Computed values

With DFT-r2SCAN, we obtain for ScMg3Co8 (P3m1, #156) a ΔHf of -0.07 eV per atom. Calculations on GaNb4Te4Se4 (F-43m, #216) with r2SCAN+rVV10 yield a principal component of the electric field gradient at the gallium site of -1.55 ×10²¹ V/m², an asymmetry parameter of the electric field gradient at Ga of 0.61, a modulus of the gallium nuclear quadrupole coupling e²Qq/h of 6.41 MHz, a max. NQR freq. (Ga) of 3.39 MHz, a principal component of the electric field gradient at the niobium site of -4.73 ×10²¹ V/m² and an asymmetry parameter of the electric field gradient at Nb of 0.52. With r2SCAN+rVV10, we obtain for K2HgSnSe4 (I-42m, #121) (+1.5% (001) biaxial strain) a calculated energy band gap of 1.97 eV. When unstrained K2HgSnSe4 (tetragonal) is measured, the band gap is 2.01 eV. Calculations on Cmcm Ca3VN3(001) on P42/mnm MnO2(101) with r2SCAN+rVV10 yield a work of interfacial separation of 3.13 J/m^2, a shortest distance across the interface of 1.89 angstrom and an interfacial dipole shift of -2.96 eV. With r2SCAN+rVV10, we obtain for amorphous Se63S32Ge5 (remark: a learned potential made the glass; this method failed its lab check; its conductivities tend to be low) a κAF(300 K) of 0.122 W/mK and a Dth at room temperature of 0.0947 mm²/s. Calculations on B1 BaO ([001]–[110] shear strain: +1.5%) with DFT-PBEsol yield an E_strained − E_unstrained of 0.514 meV per atom and a stress in shear of 0.520 GPa. With rev-vdW-DF2, we obtain for Ga4Al2In2TeSe3S4 (Cm, #8) a directionally averaged hole effective mass (harmonic mean) of 0.329 m_e and a formation energy referenced to the P3m1 phases of Ga2AlInSe2S2 and Ga2AlInTe2S2 of 2.642 meV per atom. Calculations on RbLiCoCl4 (P21/m) with r2SCAN+U+rVV10 yield a ΔHf of -1.66 eV per atom.